At the r²SCAN level, V_Mo× in A15 AlMo3 (Mo-rich limit) shows a defect formation energy of 3.5 eV.